{"formula": "orthorhombic AuCeRbTe3", "sg": "Cmcm", "xc": "r2SCAN+rVV10", "electron effective mass along [100] [m₀]": 16}